Simulation summary

CsRbHOI in Cm, no. 8; PBEsol; cell volume V 313.8 Å³; number of formula units Z 2
Al2In4SbPAs4 in Cm, no. 8; PBEsol; cell volume V (24 atoms) 642.0 Å³; volume per atom 26.75 Å³
CsBa2Nb3O10 in P4/mmm, no. 123; r²SCAN; cell volume V (16 atoms) 249.6 Å³; volume per atom 15.60 Å³
AlHF2 in C2/c, no. 15; LDA; cell volume V (Z = 4) 155.6 Å³; volume per atom 9.728 Å³
titanyl nitrate in C2/c, no. 15; r2SCAN+U+rVV10; cell volume V (40 atoms) 534.0 Å³
Ca5(BO3)3F in Cm, no. 8; MS2; cell volume V (Z = 2) 452.9 Å³
EuPd2Al3 in P6/mmm; r²SCAN; cell volume V 329.0 Å³; number of formula units Z 3; volume per atom 18.28 Å³
barium lanthanum indate in Pca21, no. 29; HSE06; cell volume V 457.2 Å³; number of atoms in the cell 28; volume per atom 16.33 Å³